First-principles data

With r²SCAN+rVV10 with HSE06 band edges, we obtain for interstitial H in AuAlSe2 [Ibam] (in the growth that favours it most) (remark: further charges may be stable) an energy of defect formation with the Fermi level at the gap centre of 1.74 eV.
Calculations on Li on the Sr site (Li_Sr) in Li₄SrP₂ [R-3m] (in the growth environment that most promotes this defect) with r²SCAN with HSE06 band edges yield an energy of defect formation with the Fermi level at the gap centre of 0.77 eV.
Calculations on a Na dopant on a Si site (Na_Si) in sinoite (disilicon dinitride oxide) (in the growth environment that most promotes this defect) with r²SCAN with HSE06 band edges yield an energy of defect formation with the Fermi level at the gap centre of 6.96 eV.
Calculations on F vacancy in SrZnF4 [I41/a] (in the growth that favours it most) with r²SCAN with HSE06 band edges (remark: further charges may be stable) yield an energy of defect formation with the Fermi level at the gap centre of -0.23 eV.
With r²SCAN+rVV10 with HSE06 band edges, we obtain for a vanadium dopant on a Mo site in molybdenite (moly disulfide) [P6₃/mmc] (in the growth environment that most promotes this defect) an energy of defect formation with the Fermi level at the gap centre of -0.26 eV.
Calculations on a K dopant on a Ba site (K_Ba) in 2H-barium nickel trioxide (in the growth environment that most promotes this defect) with r²SCAN with HSE06 band edges (remark: further charges may be stable) yield an energy of defect formation with the Fermi level at the gap centre of 0.85 eV.
With r²SCAN+rVV10 with HSE06 band edges, we obtain for C on As's site in CuGa2AsTe2 [I-4m2] (in the growth that favours it most) an energy of defect formation with the Fermi level at the gap centre of 1.86 eV.
Calculations on a Cl dopant on an O site (Cl_O) in dibarium trisilicate [P2₁] (2a position (0.5, 0.36, 0.71), optimal growth conditions for forming this defect) with r²SCAN with HSE06 band edges yield an energy of defect formation with the Fermi level at the gap centre of 3.31 eV.